Computed values

## Mg$_{3}$FeO$_{4}$ (space group No. 12), temperature: 300
HSE06 results
remark: without scattering by spins
lattice thermal conductivity in its best direction at 300 K by the Boltzmann equation in HSE06: 21.19 W/(m K)
mean lattice thermal conductivity with one isotope of each element at 300 K by the Boltzmann equation in HSE06: 18.81 W/(m K)
lattice thermal conductivity along a at 300 K by the Boltzmann equation in HSE06: 18.85 W/(m K)
lattice thermal conductivity along b at 300 K by the Boltzmann equation in HSE06: 15.58 W/(m K)
lattice thermal conductivity along c at 300 K by the Boltzmann equation in HSE06: 20.03 W/(m K)

## Y$_{6}$Al$_{2}$N (space group No. 225)
r²SCAN results
field gradient Vzz (Y): -9.35 ×10²¹ V/m²
field gradient's asymmetry (Y): 0.00
field gradient Vzz (Al): 0.00 ×10²¹ V/m²
field gradient Vzz (N): 0.00 ×10²¹ V/m²

## Cu2ZrS3 (space group C2/m)
PET-OMAD-S (machine-learned potential) results
remark: without LO-TO splitting
top optical phonon: 353 cm-1

## Na2Cr2O7 (space group P-1), (101) surface, no spin
r²SCAN results
surface energy: 0.19 J/m2

## Sc$_{2}$BiS (space group No. 160)
r²SCAN results
mean Bader charge (Sc): 1.52 e
mean Bader charge (Bi): -1.31 e
mean Bader charge (S): -1.74 e

## CsY$_{2}$InS$_{4}$ (space group No. 187)
r2SCAN+rVV10 results
distance to the next valence band: 0.91 eV

## ordered Ga$_{0.75}$Al$_{0.25}$Sb (space group No. 6), Cd replacing Al, 1 out of 4
GGA-PBEsol results
substitution energy: 0.59 eV

## CsTbSiS$_{4}$ (space group No. 19), for T = 600 K
r2SCAN+rVV10 results
lattice thermal conductivity within one 100 nm grain (a): 0.54 W/(m K)
lattice thermal conductivity within one 100 nm grain (b): 0.78 W/(m K)
lattice thermal conductivity within one 100 nm grain (c): 0.28 W/(m K)

## Ag$_{3}$(PF$_{6}$)F$_{2}$ (space group No. 21), p-type conduction
r2SCAN+SOC results
remark: The holes are so heavy that they may hop rather than move in bands, which the calculation assumes
Seebeck coefficient at 300 K (doping 1e+18 per cm³): 777 μV/K
Seebeck coefficient at 300 K (doping 1e+19 per cm³): 579 μV/K
Seebeck coefficient at 300 K (doping 1e+20 per cm³): 381 μV/K
Seebeck coefficient at 300 K (doping 1e+21 per cm³): 186 μV/K

## K$_{2}$AgNbS$_{4}$ (space group No. 70)
r2SCAN+rVV10 results
energy above hull: 37 meV/atom
cohesive energy: 4.14 eV/atom
density: 3.08 g/cm³

## Nb$_{2}$Au (space group No. 12)
GGA-PBEsol results
volume: 17.4 Å³/atom

## rosenhahnite (Ca$_{3}$Si$_{3}$O$_{8}$(OH)$_{2}$)
r²SCAN results
electron density of states mass: 0.49 m_e
effective density of conduction states at 300 K: 8.5e+18 per cm³
distance to the next conduction band: 1.28 eV
hole mass: 6.7 m_e
hole density of states mass: 6.6 m_e
effective density of valence states at 300 K: 4.2e+20 per cm³